First-principles data

Crystal  Symmetry  Functional  Conventional cell volume (Z = 1) [Å³]  Volume per atom [Å³]
VRuCo2  P4/mmm  optB88-vdW  47.04  11.76